DFT results

DFT (r2SCAN) run on Na3Th(PO4)(P2O7) in P-1 finished: frequency of the strongest IR mode = 900 cm⁻¹, infrared intensity IIR of the strongest IR-active phonon = 1628 km/mol, combined IR intensity of all vibrational modes = 12222 km/mol, highest polar longitudinal optical phonon frequency = 1234 cm⁻¹
DFT (r2SCAN) run on rhombohedral AgBiSe2 in R-3m finished: frequency of the strongest IR mode = 62 cm⁻¹, infrared intensity IIR of the strongest IR-active phonon = 844 km/mol, combined IR intensity of all vibrational modes = 1721 km/mol, highest polar longitudinal optical phonon frequency = 160 cm⁻¹
r2SCAN+U and HSE06 run on α-VO(TeO3) finished: frequency of the strongest IR mode = 563 cm⁻¹, infrared intensity IIR of the strongest IR-active phonon = 1246 km/mol, combined IR intensity of all vibrational modes = 6876 km/mol, highest polar longitudinal optical phonon frequency = 872 cm⁻¹
DFT (r2SCAN) run on orthorhombic In2O3 (indium oxide) in Pbcn, No. 60 finished: frequency of the strongest IR mode = 316 cm⁻¹, infrared intensity IIR of the strongest IR-active phonon = 522 km/mol, combined IR intensity of all vibrational modes = 3422 km/mol, highest polar longitudinal optical phonon frequency = 608 cm⁻¹
DFT (r2SCAN) run on orthorhombic BaMg2S3 in Immm, No. 71 finished: frequency of the strongest IR mode = 291 cm⁻¹, infrared intensity IIR of the strongest IR-active phonon = 615 km/mol, combined IR intensity of all vibrational modes = 2720 km/mol, highest polar longitudinal optical phonon frequency = 418 cm⁻¹
r2SCAN+U and HSE06 run on orthorhombic BaMn3(PO4)3 in Imma, No. 74 finished: frequency of the strongest IR mode = 836 cm⁻¹, infrared intensity IIR of the strongest IR-active phonon = 4305 km/mol, combined IR intensity of all vibrational modes = 16213 km/mol, highest polar longitudinal optical phonon frequency = 1183 cm⁻¹
DFT (r2SCAN) run on tetragonal K2SrTa2O7 in I4/mmm, No. 139 finished: frequency of the strongest IR mode = 148 cm⁻¹, infrared intensity IIR of the strongest IR-active phonon = 6029 km/mol, combined IR intensity of all vibrational modes = 14382 km/mol, highest polar longitudinal optical phonon frequency = 821 cm⁻¹
DFT (r2SCAN) run on orthorhombic Li2Si2O5 (lithium disilicate) in Ccc2, No. 37 finished: frequency of the strongest IR mode = 934 cm⁻¹, infrared intensity IIR of the strongest IR-active phonon = 958 km/mol, combined IR intensity of all vibrational modes = 5932 km/mol, highest polar longitudinal optical phonon frequency = 1265 cm⁻¹
DFT (r2SCAN) run on Rb2PO3F in Pnma finished: frequency of the strongest IR mode = 1163 cm⁻¹, infrared intensity IIR of the strongest IR-active phonon = 716 km/mol, combined IR intensity of all vibrational modes = 2434 km/mol, highest polar longitudinal optical phonon frequency = 1218 cm⁻¹
r2SCAN+U and HSE06 run on ZnCr2VO6 in P1 finished: frequency of the strongest IR mode = 488 cm⁻¹, infrared intensity IIR of the strongest IR-active phonon = 1267 km/mol, combined IR intensity of all vibrational modes = 9295 km/mol, highest polar longitudinal optical phonon frequency = 777 cm⁻¹
DFT (r2SCAN) run on Nowotny–Juza lithium zinc phosphide finished: frequency of the strongest IR mode = 377 cm⁻¹, infrared intensity IIR of the strongest IR-active phonon = 812 km/mol, combined IR intensity of all vibrational modes = 1311 km/mol, highest polar longitudinal optical phonon frequency = 427 cm⁻¹
r2SCAN and PBEsol+U run on hexagonal La4VOSe6 in P6_3mc, No. 186 finished: frequency of the strongest IR mode = 335 cm⁻¹, infrared intensity IIR of the strongest IR-active phonon = 1493 km/mol, combined IR intensity of all vibrational modes = 5516 km/mol, highest polar longitudinal optical phonon frequency = 367 cm⁻¹